DFT results

Sr6Te5Se (space group C2/m); r2SCAN+rVV10; B/G: 1.56; speed of sound (longitudinal): 3.83 km/s; v_t: 2.25 km/s; v_m: 2.50 km/s; Debye temp.: 225 K; κ_L,min: 0.43 W/(m·K)
TlBa₂TaO₆ (space group No. 87); DFT (r2SCAN); non-SOC r2SCAN band gap: 2.78 eV
Na₂NiVF₇ (space group No. 74); r2SCAN+U; total magnetic moment per atom: 0.00 μB/atom
LaRhTeO₆ (space group No. 163); DFT (r2SCAN); computed SOC-corrected minimum direct gap: 2.51 eV
CsPtCuC₄ (space group No. 67); a learned potential, on slabs that it relaxed and DFT didn't; Wulff-averaged surface energy from slabs optimized by a machine learning interatomic potential without DFT relaxation: 0.55 J m⁻²; percentage area of the dominant form in the equilibrium habit, from slabs optimised with a machine-learned interatomic potential and not DFT: 77 %; equilibrium crystal shape (ECS) flatness (slabs relaxed by ML potential, not DFT): 6.99; equilibrium crystal shape (ECS) elongation from MLFF-relaxed slabs without DFT relaxation: 1.02; Wulff shape sphericity (MLIP-relaxed slabs, no DFT relaxation): 0.54
Ca₃In₂P₄ (space group No. 58), mobile holes (h⁺); r2SCAN + SOC; thermopower S with 1e+18 carriers/cm³ at 900 K: 586 uV/K; thermopower S with 1e+19 carriers/cm³ at 900 K: 397 uV/K; thermopower S with 1e+20 carriers/cm³ at 900 K: 223 uV/K; thermopower S with 1e+21 carriers/cm³ at 900 K: 100 uV/K
NaBaZnSb (space group No. 216); hybrid DFT (HSE06); compression modulus: 25 GPa
Ba₅Ni₂ (space group No. 15); DFT (r2SCAN); nickel electric field gradient (V_zz): -4.07 ×10²¹ V/m²; EFG asymmetry (Ni): 0.50; magnitude of the Ni quadrupole coupling constant: 16.0 MHz; max. NQR freq. (Ni): 8.30 MHz
Pu₂TcH₆ (space group No. 225); DFT (r2SCAN); total magnetic moment per atom: 1.22 μB/atom
beta-SeO₂, at T = 300 K; r2SCAN+rVV10; 100 × F_cubic/F_harmonic at classical thermal displacements: 15; percentage contribution of four-phonon processes to the scattering of heat-carrying phonons: 26; Wigner coherence term as a percentage of total κ_L: 13
Mg₃B₂N₄ (110) (space group No. 134); DFT (r2SCAN); valence band maximum below the vacuum level: 4.78 eV
Sr2AgGa2 (space group C2/m); DFT (r2SCAN); Fermi-level density of states: 0.45 per eV per atom
Sc3NiAl3Sn2 (space group P-62m); DFT (r2SCAN); n(Sn 5s) per atom summed over filled states: 1.3; band center ε_5s − E_F of occupied Sn states: -8.28 eV; n(Sn 5p) per atom summed over filled states: 3.2; band center ε_5p − E_F of occupied Sn states: -3.14 eV
Ho₄Si₂O₇S₃ (space group No. 141); DFT (r2SCAN); CBM effective mass: 1.40 m_e
Ba2Ru2P2N (space group C2/m); DFT (r2SCAN); average Bader charge of Ba: 1.27 e; average Bader charge of Ru: 0.14 e; average Bader charge of P: -0.80 e; average Bader charge of N: -1.23 e
CoNiFeCu (space group No. 25), superlattice, 1/1 stacking; EAM (force field); G_H: 55.04 GPa; Young's modulus (Voigt–Reuss–Hill average): 145.9 GPa; Voigt-Reuss-Hill Poisson ratio ν_VRH: 0.326; longitudinal wave velocity of the polycrystalline aggregate: 4.972 km/s; polycrystalline shear wave velocity: 2.527 km/s; Debye temperature (elastic): 374.5 K
amorphous Sb32Te62Se6; r2SCAN with HSE06's shift (remark: a learned potential made the glass; this method failed a lab check: Tauc gap, between like materials); computed Tauc gap: 0.680 eV
MgZr₂Sn (space group No. 139); DFT (r2SCAN); absorption cross section per unit volume of a small sphere in water from 400 to 700 nm: 13 μm²/μm³; absorption cross section per unit volume of a small sphere in water from 700 to 1350 nm: 6.1 μm²/μm³
Cr₂Rh₉Cu (space group No. 123); DFT (r2SCAN); computed energy band gap: 0.00 eV
Mg₂As₂O₅ (space group No. 2); DFT (r2SCAN); CBM effective mass: 1.20 m_e
Ag₂In₂Te₃Se (space group No. 5); r2SCAN+rVV10; single-crystal elastic constant C11: 64.1 GPa; single-crystal elastic constant C12: 41.0 GPa; single-crystal elastic constant C13: 33.9 GPa; single-crystal elastic constant C22: 57.8 GPa; single-crystal elastic constant C23: 41.5 GPa; single-crystal elastic constant C33: 62.9 GPa
Li₄Si₂H (space group No. 12); DFT (r2SCAN); mean atomic volume: 13.1 Å^3/atom
BaAsF (space group No. 63); hybrid DFT (HSE06); lowest zone-center optical phonon frequency (negative if imaginary): 69.60 cm-1
cubic CsH (110)/cubic Si (110) heterointerface; r2SCAN+rVV10 with HSE06 band edges; E_v(CsH) - E_v(Si): -1.57 eV; E_c(CsH) - E_c(Si): 0.532 eV